DFT results

Formula  Symmetry  Method  Result
Co3(C2O4)(SeO3)2  C2/m  r2SCAN+U  me* (DOS) 3.7 mₑ; effective density of states in the conduction band at 300 K 1.8e+20 cm⁻³; gap to the next-higher conduction band in the same spin channel 0.02 eV; valence-band hole effective mass 6.8 mₑ; density of states effective mass of holes 5.8 mₑ; valence-band effective DOS at 300 K 3.5e+20 cm⁻³
tetragonal PbCa4Po5  I4/mmm  r2SCAN+rVV10  me* (DOS) 0.64 mₑ; effective density of states in the conduction band at 300 K 1.3e+19 cm⁻³; spacing of the two lowest CBs 0.55 eV; valence-band hole effective mass 0.20 mₑ; density of states effective mass of holes 0.80 mₑ; valence-band effective DOS at 300 K 1.8e+19 cm⁻³
Cs3FeS3  Cmce  r2SCAN+rVV10  me* (DOS) 12 mₑ; effective density of states in the conduction band at 300 K 1.1e+21 cm⁻³; gap to the next-higher conduction band in the same spin channel 0.00 eV; valence-band hole effective mass 12 mₑ; density of states effective mass of holes 8.1 mₑ; valence-band effective DOS at 300 K 5.8e+20 cm⁻³
monoclinic InNaP2O7  C2  r2SCAN meta-GGA  me* (DOS) 0.47 mₑ; effective density of states in the conduction band at 300 K 8.2e+18 cm⁻³; spacing of the two lowest CBs 3.88 eV; valence-band hole effective mass 3.6 mₑ; density of states effective mass of holes 4.3 mₑ; valence-band effective DOS at 300 K 2.2e+20 cm⁻³
hexagonal LiMnO4·3H2O  P63mc  r2SCAN+rVV10  me* (DOS) 25 mₑ; effective density of states in the conduction band at 300 K 3.2e+21 cm⁻³; spacing of the two lowest CBs 0.00 eV; valence-band hole effective mass 14 mₑ; density of states effective mass of holes 19 mₑ; valence-band effective DOS at 300 K 2.1e+21 cm⁻³
triclinic NbCo3O8  P1  r2SCAN+U  me* (DOS) 6.9 mₑ; effective density of states in the conduction band at 300 K 4.5e+20 cm⁻³; gap to the next-higher conduction band in the same spin channel 0.05 eV; separation between the spin-up and spin-down conduction band minima 0.03 eV; valence-band hole effective mass 6.0 mₑ; density of states effective mass of holes 7.8 mₑ
trigonal Cs3CmSb2O6  P-3m1  r2SCAN meta-GGA  me* (DOS) 3.4 mₑ; effective density of states in the conduction band at 300 K 1.6e+20 cm⁻³; gap to the next-higher conduction band in the same spin channel 0.00 eV; valence-band hole effective mass 1.6 mₑ; density of states effective mass of holes 1.6 mₑ; valence-band effective DOS at 300 K 5.1e+19 cm⁻³
rhombohedral Tl2PbTe2O6  R-3m  r2SCAN+rVV10  me* (DOS) 1.0 mₑ; effective density of states in the conduction band at 300 K 2.6e+19 cm⁻³; spacing of the two lowest CBs 0.40 eV; valence-band hole effective mass 2.0 mₑ; density of states effective mass of holes 3.6 mₑ; valence-band effective DOS at 300 K 1.7e+20 cm⁻³
Ag2CdSnTe3S  Cm  r2SCAN+rVV10  me* (DOS) 0.081 mₑ; effective density of states in the conduction band at 300 K 5.8e+17 cm⁻³; spacing of the two lowest CBs 1.61 eV; valence-band hole effective mass 0.41 mₑ; density of states effective mass of holes 1.0 mₑ; valence-band effective DOS at 300 K 2.5e+19 cm⁻³
monoclinic InCuTeS  Cc  r2SCAN+rVV10  me* (DOS) 0.084 mₑ; effective density of states in the conduction band at 300 K 6.1e+17 cm⁻³; spacing of the two lowest CBs 1.28 eV; valence-band hole effective mass 0.86 mₑ; density of states effective mass of holes 1.7 mₑ; valence-band effective DOS at 300 K 5.4e+19 cm⁻³
orthorhombic AuRb3H4  Pmmn  r2SCAN meta-GGA  me* (DOS) 0.74 mₑ; effective density of states in the conduction band at 300 K 1.6e+19 cm⁻³; spacing of the two lowest CBs 0.59 eV; valence-band hole effective mass 1.6 mₑ; density of states effective mass of holes 1.7 mₑ; valence-band effective DOS at 300 K 5.7e+19 cm⁻³
triclinic C7H7Cl2NO2S  P-1  r2SCAN+rVV10  me* (DOS) 7.4 mₑ; effective density of states in the conduction band at 300 K 5.1e+20 cm⁻³; spacing of the two lowest CBs 0.17 eV; valence-band hole effective mass 3.7 mₑ; density of states effective mass of holes 3.5 mₑ; valence-band effective DOS at 300 K 1.7e+20 cm⁻³